Computed values

SevenNet-l3i5 (machine-learned potential) run on alpha-Sn in Fd-3m finished: cell volume V = 294.6 Å³, number of atoms in the cell = 8